Calculated properties

According to MACE-MPA-0 (machine-learned potential), orthorhombic Al₃O₄ in Imma (remark: doubtful: it relaxed to a cell whose proportions differ from the given one's by over 8%) has a conventional cell volume of 269.9 Å³ and a number of atoms in the cell of 28.
According to PBEsol, tetragonal In₂GaAlP₄ in P4̄m2 has a conventional cell volume of 181.5 Å³ and a number of formula units Z of 1.
According to PET-OMat-S (machine-learned potential), rhombohedral Cu₅Zn₂ in R3̄m has a conventional cell volume (hexagonal axes, Z = 3) of 262.0 Å³.
At the PET-MAD-S 1.6 (machine-learned potential) level, NbV2RuN4 in P3m1 shows a conventional cell volume (Z = 1) of 75.58 Å³ and a volume per atom of 9.447 Å³.
At the r2SCAN level, monoclinic Zr₈C₃N₄ in C2/m shows a conventional cell volume (Z = 2) of 400.2 Å³.
At the PBE+D3 level, 6H-SiC in P63mc shows a conventional cell volume of 125.4 Å³, a number of formula units Z of 6 and a volume per atom of 10.45 Å³.
According to rev-vdW-DF2, Ga2NCl in Pmn21 has a conventional cell volume of 142.3 Å³, a number of formula units Z of 2 and a volume per atom of 17.79 Å³.
At the r2SCAN+U level, CaCo2O4 in Cmcm shows a conventional cell volume (28 atoms) of 291.2 Å³ and a volume per atom of 10.40 Å³.
At the PW91 level, cubic Li₃P (lithium phosphide) in Fm3̄m shows a conventional cell volume (Z = 4) of 215.6 Å³.
At the rVV10 level, antiferroelectric orthorhombic lead hafnate shows a conventional cell volume (Z = 8) of 579.6 Å³.
At the rev-vdW-DF2 level, rhombohedral GeSb₂Te₄ (GST124) in R3m shows a conventional cell volume (hexagonal axes) of 654.7 Å³ and a number of atoms in the cell of 21.
At the r2SCAN level, monoclinic Ti₂Ta₂O₉ in C2/m shows a conventional cell volume (Z = 2) of 326.0 Å³.
At the PET-MAD-S 1.6 (machine-learned potential) level, cubic perovskite BTO shows a conventional cell volume (5 atoms) of 63.69 Å³.
At the PBEsol level, rhombohedral Hf₂V₃Cu in R3̄m shows a conventional cell volume (hexagonal axes, Z = 3) of 279.1 Å³ and a volume per atom of 15.51 Å³.
At the r2SCAN level, tetragonal ScCoPdIn in P4/nmm shows a conventional cell volume of 131.4 Å³ and a number of atoms in the cell of 8.
According to PBEsol, Cs2Rb2TeSe in Aem2 (remark: doubtful: it relaxed to a cell whose proportions differ from the given one's by over 8%) has a conventional cell volume of 2339 Å³ and a number of formula units Z of 8.
According to PBEsol, tetragonal Ba₂SrInO in P4/mmm has a conventional cell volume (5 atoms) of 151.4 Å³ and a volume per atom of 30.29 Å³.
According to r2SCAN, Rb2MgAlGe2 in Pccm has a conventional cell volume of 350.2 Å³ and a number of formula units Z of 2.
At the LDA level, rhombohedral HgPb₃S₃Se in R3m shows a conventional cell volume (hexagonal axes, 24 atoms) of 572.9 Å³.
At the LDA level, tetragonal MnFeHfGe₂ in I4̄m2 shows a conventional cell volume (Z = 2) of 141.3 Å³ and a volume per atom of 14.13 Å³.
At the HISS+SOC level, orthorhombic Zn₃Al₅ in Cmmm shows a conventional cell volume (Z = 2) of 253.8 Å³ and a volume per atom of 15.86 Å³.
At the r2SCAN+rVV10 level, tetragonal Ta₄BeAl in I422 shows a conventional cell volume of 190.1 Å³ and a number of formula units Z of 2.
At the vdW-DF3-opt2 level, monoclinic TaAs₂ (tantalum diarsenide) in C2/m shows a conventional cell volume of 216.2 Å³ and a number of formula units Z of 4.
At the r2SCAN level, monoclinic Sr₄AuSn in C2/c shows a conventional cell volume of 947.0 Å³ and a number of formula units Z of 4.